Calculated properties

r2SCAN predicts that Zr<sub>3</sub>W<sub>2</sub>N<sub>6</sub> (R-3m, No. 166) has a volume of the conventional unit cell (hexagonal axes, Z = 3) of 390.1 Å³ and a volume per atom of 11.82 Å³. r2SCAN+rVV10 gives LaIr3Rh2 (P6/mmm) a volume of the conventional unit cell (6 atoms) of 104.8 Å³ and a volume per atom of 17.47 Å³. r2SCAN gives Ba<sub>3</sub>W<sub>2</sub>N<sub>6</sub> (I4/mmm, No. 139) a volume of the conventional unit cell (Z = 2) of 366.4 Å³. MACE-MPA-0+D3(BJ) (machine-learned potential) predicts that lithium tantalate (Cmcm, No. 63) has a volume of the conventional unit cell (Z = 4) of 286.0 Å³. rVV10 gives SnZnS<sub>2</sub> (Cm, No. 8) (remark: doubtful: it relaxed to a cell whose proportions differ from the given one's by over 8%) a volume of the conventional unit cell (Z = 2) of 184.0 Å³. PET-OMat-S (machine-learned potential) predicts that Au<sub>4</sub>PbSiP<sub>2</sub>Sb<sub>2</sub> (Amm2, No. 38) has a volume of the conventional unit cell of 488.9 Å³, a number of atoms in the cell of 20 and a volume per atom of 24.45 Å³. OFR2 gives Y2InGa2P5 (I4mm) a volume of the conventional unit cell of 399.5 Å³ and a number of formula units Z of 2. r2SCAN+rVV10 predicts that Cs<sub>2</sub>Hg<sub>3</sub>I<sub>8</sub> (Cm, No. 8) has a volume of the conventional unit cell of 1159 Å³ and a number of atoms in the cell of 26. MACE-MPA-0 (machine-learned potential) predicts that Fe<sub>4</sub>Co<sub>2</sub>SiGe (P-4m2, No. 115) has a volume of the conventional unit cell of 91.73 Å³ and a number of atoms in the cell of 8. PET-MAD-S 1.6 (machine-learned potential) gives PbSiO<sub>4</sub> (P-42<sub>1</sub>m, No. 113) a volume of the conventional unit cell (12 atoms) of 127.9 Å³. r2SCAN predicts that In2AsSb (Pmm2) has a volume of the conventional unit cell of 381.4 Å³, a number of formula units Z of 3 and a volume per atom of 31.79 Å³. r2SCAN predicts that Sc<sub>3</sub>Ru<sub>2</sub>Ga<sub>4</sub> (C2/m, No. 12) has a volume of the conventional unit cell (18 atoms) of 305.1 Å³ and a volume per atom of 16.95 Å³. r2SCAN predicts that AgCoCr4Se8 (F-43m) has a volume of the conventional unit cell of 1177 Å³ and a number of formula units Z of 4. r2SCAN+rVV10 predicts that Cu<sub>3</sub>InI<sub>6</sub> (P-31m, No. 162) has a volume of the conventional unit cell of 622.2 Å³ and a number of formula units Z of 2. r2SCAN gives La<sub>4</sub>IrO<sub>7</sub> (C2/m, No. 12) a volume of the conventional unit cell of 372.2 Å³ and a number of atoms in the cell of 24. PET-OMat-S (machine-learned potential) gives Sc3B5P8 (Pm) a volume of the conventional unit cell (16 atoms) of 240.6 Å³. r2SCAN predicts that LuMn2C2 (Fddd) has a volume of the conventional unit cell of 440.9 Å³ and a number of atoms in the cell of 40. vdW-DF-cx gives IrMnCoSi (F-43m, No. 216) a volume of the conventional unit cell of 196.1 Å³ and a number of formula units Z of 4. r2SCAN gives Ca<sub>3</sub>HfO<sub>5</sub> (Pbca, No. 61) a volume of the conventional unit cell (72 atoms) of 969.1 Å³. HSE06 predicts that La<sub>3</sub>GaO<sub>6</sub> (Cmc2<sub>1</sub>, No. 36) has a volume of the conventional unit cell of 629.2 Å³ and a number of atoms in the cell of 40. PBE predicts that HfWO<sub>4</sub> (Pc, No. 7) has a volume of the conventional unit cell (Z = 2) of 140.1 Å³. PET-MAD-S 1.6 (machine-learned potential) predicts that PdNiSi<sub>2</sub> (Pmn2<sub>1</sub>, No. 31) has a volume of the conventional unit cell (8 atoms) of 107.5 Å³. r2SCAN+rVV10 predicts that TlSbSe<sub>2</sub> (Amm2, No. 38) has a volume of the conventional unit cell of 225.7 Å³ and a number of atoms in the cell of 8. r2SCAN gives Ba2Ni3N2 (Cmce) a volume of the conventional unit cell of 539.3 Å³, a number of formula units Z of 4 and a volume per atom of 19.26 Å³.